DFT results

amorphous SiO2, Eu on Si's site, mean over sites / DFT-HSE06 (remark: this method failed its lab check; a learned potential made the glass; HSE06 spreads holes too much in silica) / (−/0) charge transition level above the VBM 2.31 eV / (−/0) charge transition level below the CBM 5.18 eV / (2−/−) charge transition level above the VBM 7.00 eV / (2−/−) charge transition level below the CBM 0.49 eV